Ca3B2N4 (space group R-3m) by r2SCAN => ρ 2.52 g/cc, decomposition energy ΔEd (compound minus competing phases) 9 meV per atom, atomisation energy per atom 5.55 eV/atom [experiment: Ca3B2N4 (β, cubic, Im-3m): density = 2.511 g/cm³ (calculated from X-ray cell)]
Pt2InSb (space group Pmma) by r2SCAN => electrical resistivity of a square nanowire 8 nm wide at 300 K (r2SCAN) 20.9 micro-ohm cm
(010)-oriented BaSbBr surface (space group Fdd2), 5.1-Å-thick slab by PW91 => surface electron affinity 2.68 eV
Sr2SiS4 (space group P21/m) by r2SCAN+rVV10 => net spin moment 0.00 μB/atom
1T-HfSe2 (space group P-3m1), nanosheet, 3 layers thick by PBE+D3(BJ) => cleavage energy 0.47 J m-2
SrRhH3 (space group Pm-3m) by r2SCAN => net spin moment 0.00 μB/atom
BaSc2Ti3Ru4 (space group P4/nmm) by r2SCAN => ρ 5.86 g/cc, atomisation energy per atom 5.53 eV/atom, DOS at the Fermi level 0.38 per eV per atom
niningerite (MgS) by PBEsol => Poisson's ratio (Voigt–Reuss–Hill average) 0.217, isotropic aggregate VP 7.528 km s⁻¹, transverse sound velocity vt of the polycrystalline aggregate 4.525 km s⁻¹, Debye temperature from elastic constants 575.6 K
BaSrTiZrO6 (space group F-43m) by PBEsol => orientationally averaged electronic relative permittivity εr,∞ 5.520
SbPO4 (space group P21/m) by HSE06, of the electrons alone, at long wavelengths => birefringence δ 0.176, index of refraction (n) 1.769
galena (PbS), +1.2% biaxial strain parallel to (001) by GW (G₀W₀@PBE) => theoretical lowest direct bandgap 0.829 eV [experiment: unstrained PbS (rocksalt, Fm-3m): smallest direct gap = 0.41 eV (300 K)]
Be4B (space group P4/nmm) by r2SCAN => compression modulus 141 GPa [experiment: bulk modulus = 123 GPa (298 K, adiabatic)]
ZnAl2P2I2 (space group Fmm2) by PBE+D3(BJ) => formation energy from the elements -0.40 eV/atom
cubic CeO2, -2% strain applied along the [111] axis by PBEsol => frequency of the lowest Γ-point optical mode (negative values denote imaginary frequencies) 279.3 cm-1
Ge2Sn (space group P3m1), -1.5% biaxial strain parallel to (0001) by LDA => density of electronic states g(E) within roughly 0.4 eV on either side of the Fermi level 0.161 states/eV per atom
Eu7Mn2S10 (space group R-3m) by PBE => ρ 5.15 g/cc, decomposition energy ΔEd (compound minus competing phases) 63 meV per atom, atomisation energy per atom 4.45 eV/atom, DOS at the Fermi level 0.86 per eV per atom
antiperovskite La3AlN by MACE-MPA-0 (machine-learned potential) => formation energy from the elements -0.79 eV/atom
KBa2GdTe4 (space group I4/mmm) by r2SCAN+rVV10 => maximum local magnetic moment 7.03 μ_B, saturation magnetic polarisation Js 0.00 T, energy advantage of parallel spin alignment over the best alternative arrangement -5 meV per magnetic atom
CsAu (space group Pm-3m), +2.4% biaxial strain in the (110) plane by GW (G₀W₀@PBE) => theoretical lowest direct bandgap 2.462 eV
Rb3AuSn4 (space group Pmmn) by r2SCAN+rVV10 => formation energy from the elements -0.38 eV/atom
(001)-oriented FeSi-type RuSi surface (space group P213), 7.0-Å-thick slab by PBE (remark: doubtful: it includes the strain energy of another functional's geometry) => E_surf 2.23 J m-2
KNbN2 (space group I-42d) by r2SCAN => theoretical bandgap 2.54 eV
YbHgPb (space group P63/mmc) by r2SCAN => ρ 11.97 g/cc, decomposition energy ΔEd (compound minus competing phases) 111 meV per atom, atomisation energy per atom 2.17 eV/atom, DOS at the Fermi level 0.74 per eV per atom
LiAgS (space group Fddd) by HSE06 => theoretical bandgap 2.22 eV
LiV3(BO3)2(CO3)2 (space group P-1) by r2SCAN => ρ 3.65 g/cc, decomposition energy ΔEd (compound minus competing phases) 26 meV per atom, atomisation energy per atom 6.12 eV/atom
FeGeO3 clinopyroxene (space group C2/c) by r2SCAN => ρ 5.18 g/cc, decomposition energy ΔEd (compound minus competing phases) 65 meV per atom, atomisation energy per atom 5.02 eV/atom
AgNbCl6 (space group R3) by HSE06 => theoretical min. direct gap 2.68 eV
CoNi2Be7 (space group P4/mmm) by r2SCAN => compression modulus 164 GPa
MgPdIn (space group F-43m), wavelength: 633, thickness: 10 by PBEsol, for the best-conducting or the mean polarisation (remark: above a zero of ε1 at 3.01 eV that is too damped to count) => ħω_p of the lowest plasmon (most conductive polarisation or polarisation average) 6.79 eV
Lu3MnPd4 (space group Im-3m) by r2SCAN => net spin moment 0.00 μB/atom
LiLu2S4 (space group Fd-3m) by r2SCAN => atomic volume 23.1 Å³ per atom
TaAsCl (space group R3m), nanosheet, 3 layers thick by LDA => cleavage energy 0.23 J m-2